Simulation summary

[r²SCAN+D3(BJ)-ATM+SOC] Ag1 Ru3 Ti4 in #47: density of states within about 0.2 eV of the Fermi level = 0.660 states/eV per atom